We ran PBE0 on NaAuF4 [I4/mcm] and found that its net magnetization is 0.0 μ_B/atom.
We ran r²SCAN on rhombohedral Y$_2$Co$_3$Ru [R-3m] and found that its net magnetization is 0.7 μ_B/atom.